Computed values

compound  space group  theory  result
SnCdS2  R-3m  HSE06  unit cell volume (hexagonal axes, 12 atoms) 269.8 Å³
anilite (Cu$_7$S$_4$)  -  r2SCAN  unit cell volume (44 atoms) 668.4 Å³; volume per atom 15.19 Å³
Co8 Fe1 Ti1 V1 W1  Cm  PET-OMat-S (machine-learned potential)  unit cell volume (Z = 2) 272.5 Å³
AgCuPO4  I-4  r2SCAN  unit cell volume (14 atoms) 179.2 Å³
Ba1 P2 Ta1  R$\bar{3}$m  PET-OMat-S (machine-learned potential)  unit cell volume (hexagonal axes, 12 atoms) 271.2 Å³
YSc2N3  P2/m  PET-OMAD-S (machine-learned potential)  unit cell volume 146.8 Å³; number of formula units Z 2
Ca1 Cd1 Cu4 O6  Pmm2  SevenNet-0 (machine-learned potential)  unit cell volume 151.6 Å³; number of formula units Z 1; volume per atom 12.63 Å³
half-Heusler YPtSb  -  PBEsol  unit cell volume 278.3 Å³; number of atoms in the cell 12
Hg2TeSe  P-4m2  PBEsol  unit cell volume 127.1 Å³; number of formula units Z 1
Au1 Li1 O4 Sr2  P4/mmm  HSE03+SOC  unit cell volume 111.1 Å³; number of atoms in the cell 8
CuMnP2O7  P21  PBE+U  unit cell volume 289.1 Å³; number of atoms in the cell 22
Ti6Si2C  P-62m  LDA  unit cell volume (9 atoms) 121.1 Å³
As3 In6 P2 Sb1  P$\bar{4}$m2  HISS  unit cell volume (Z = 1) 335.3 Å³
Cs2 Sn1 Te4 Zr1  Ama2  r2SCAN+rVV10  unit cell volume 1297 Å³; number of atoms in the cell 32
GeSn8C  R3m  GFN1-xTB (tight binding)  unit cell volume (hexagonal axes, Z = 3) 842.0 Å³
F2 H4 K3 Sc1  P$\bar{1}$  r2SCAN+rVV10  unit cell volume 174.7 Å³; number of atoms in the cell 10; volume per atom 17.47 Å³
Fe2 Pd1 Sc6  Immm  r2SCAN  unit cell volume (Z = 4) 711.0 Å³; volume per atom 19.75 Å³
rock-salt InN  -  rev-vdW-DF2  unit cell volume (Z = 4) 104.8 Å³
cubic BAs  -  BEEF-vdW  unit cell volume (8 atoms) 112.3 Å³; volume per atom 14.04 Å³
Eu2 H6 Mg1  P$\bar{3}$m1  PBEsol  unit cell volume 96.83 Å³; number of formula units Z 1
CaCuSbF  P4/nmm  r2SCAN+rVV10  unit cell volume (8 atoms) 147.1 Å³
Al3 Cl1 Ge3 O12 Tl4  P$\bar{4}$3n  r2SCAN  unit cell volume (Z = 2) 884.1 Å³
Cd1 Ge2 Na2 Se6  Cc  PBE  unit cell volume (Z = 4) 1280 Å³
Li4 Sc1 Se8 Tm3  R$\bar{3}$m  r2SCAN  unit cell volume (hexagonal axes) 1055 Å³; number of formula units Z 3
Hg1 Mg1 Se4 Zn2  I$\bar{4}$  PET-MAD-S 1.6+D3(BJ) (machine-learned potential)  unit cell volume 396.2 Å³; number of formula units Z 2
stannite-type Cu$_2$HgSnSe$_4$  -  r2SCAN  unit cell volume 394.9 Å³; number of atoms in the cell 16
B13 C3 N12  P$\bar{3}$m1  r2SCAN  unit cell volume 530.3 Å³; number of formula units Z 2
Cs2 N1 Nb1 O2  Pnma  r2SCAN+rVV10  unit cell volume (Z = 4) 575.3 Å³; volume per atom 23.97 Å³
ordered Sc$_{0.5}$Ga$_{0.5}$N  P3m1  PBEsol  unit cell volume (12 atoms) 153.0 Å³
Cd1 Hg1 S1 Se1  Pmm2  r2SCAN  unit cell volume 110.0 Å³; number of formula units Z 1
Te2 Ti1  P6$_3$mc  r2SCAN+D3(BJ)  unit cell volume 165.1 Å³; number of formula units Z 2
fcc Sr  -  LDA  unit cell volume 194.7 Å³; number of atoms in the cell 4; volume per atom 48.69 Å³